First-principles data

intermetallic TiW in P2_1/m, No. 11 | r2SCAN | calculated density: 11.9 g/cm³
Lu2AsO2 in I4/mmm, No. 139 | r2SCAN | calculated density: 8.917 g/cm³ | average nearest-neighbor distance ⟨d_NN⟩: 2.385 Å | unit-cell edge length a: 3.691 Å | c: 12.49 Å | ⟨d⟩ from the As site to its 20 NNs: 3.505 Å
KHfCl3 in P63/mmc | r2SCAN | calculated density: 4.175 g/cm³ | average nearest-neighbor distance ⟨d_NN⟩: 2.770 Å | unit-cell edge length a: 7.449 Å | c: 5.362 Å | ⟨d⟩ from the Hf site to its 8 NNs: 2.634 Å
Ca2InSbO6 in R3 | r2SCAN | calculated density: 5.341 g/cm³ | average nearest-neighbor distance ⟨d_NN⟩: 2.070 Å | unit-cell edge length a: 5.640 Å | c: 13.97 Å | ⟨d⟩ from the Ca site to its 6 NNs: 2.422 Å
intermetallic Y2RhAg in P4/mmm, No. 123 | r2SCAN+rVV10 | calculated density: 7.48 g/cm³ | decomposition energy (negative if stable): 3 meV per atom | atomisation energy per atom: 5.01 eV atom⁻¹ | DOS at E_F: 0.58 per eV per atom
Ca6Ga2NF in Fm-3m, No. 225 | r2SCAN | calculated density: 3.01 g/cm³
SrCa2SnTe4 (strontium calcium tin telluride) in Pmm2, No. 25 | r2SCAN | calculated density: 4.85 g/cm³ | decomposition energy (negative if stable): 25 meV per atom | atomisation energy per atom: 3.80 eV atom⁻¹
BiTi2O6 (bismuth titanium oxide) in P-1, No. 2 | r2SCAN+rVV10 | calculated density: 6.34 g/cm³ | decomposition energy (negative if stable): 33 meV per atom | atomisation energy per atom: 5.90 eV atom⁻¹